DFT results

* BiInSe2 (P4/mmm), (211) surface: r2SCAN+rVV10 γ_surf 0.30 J m-2
* orthorhombic Mo1 Ta3 (Immm): DFT (r2SCAN) average volume per atom 17.4 Å³ per atom
* rhombohedral Co1 Na1 O6 Sr3 (R-3c): r2SCAN+U shifted to the HSE06 gap calculated optical absorption onset relative to Eg 0.05 eV, direct absorption edge (α = 10 μm⁻¹) 2.27 eV, α_direct at λ = 589 nm 0.00 per μm, ideal solar conversion efficiency of a 0.5 micron thick PV cell without phonon-assisted absorption 18.4 %
* Rh(110) (Fm-3m)/NbIr(110) (P4/mmm) interface: r2SCAN+rVV10 interface separation energy 5.48 J m-2, smallest cross-interface atomic separation 2.46 Å, work function difference (Rh minus NbIr) -0.06 eV
* tetragonal Co2 Mn1 S4 (P4_122): DFT (r2SCAN) Mn atomic magnetic moment μ(Mn) 3.43 μB
* triclinic Br1 Cl3 Cs1 O1 V1 (P1), biaxial ε∥ = +2%, (100) plane: OFR2 average volume per atom 27.5 Å³ per atom
* monoclinic Rh1 Sn1 Ti1 (Cm), 600 K: DFT (r2SCAN) median heat-carrier MFP 25 nm, median speed of heat-carrying phonons 2.5 km/s, median relaxation time τ of the heat carriers 9.1 ps
* KScBr4 (C2/c): r2SCAN+rVV10 Sc quadrupolar coupling constant CQ (absolute value) 6.98 MHz, max. NQR freq. (Sc) 1.46 MHz